Crystal	Space group	System	Functional	Remark	Result
Ag2TeS3	Cmc21	(100) surface, ending in S over Ag, from the bulk band edges	HSE06	-	surface electron affinity 3.82 eV
Ca2P2Se6	P21/c, #14	-	r2SCAN	-	magnetic moment 0.00 μB/atom
AgIrBa2C	P4/mmm, #123	-	r2SCAN	-	mean Bader charge (Ba) 1.29 e; mean Bader charge (Ir) -0.60 e; mean Bader charge (Ag) -0.82 e; mean Bader charge (C) -1.15 e
CsRb2Cu2Cl6	C2/m	-	r²SCAN+rVV10	-	magnetisation 0.033 T; spin polarisation at Fermi level -100 %
HfYN2	R-3m, #166	-	r2SCAN	-	volume 12.9 Å³/atom
AgCuBeGeSe4	I-4, #82	-	vdW-DF3-opt2	-	formation energy -0.28 eV/atom
InPd3Mg4	P4/mmm, #123	constrained to the Mg4Ag3In lattice	HSE06	-	density of states within about 0.2 eV of the Fermi level 0.302 states/eV per atom
amorphous Si69Sr19Sc12 oxynitride with 18% N	-	-	HSE06	a learned potential made the glass	theoretical gap with tail states 4.410 eV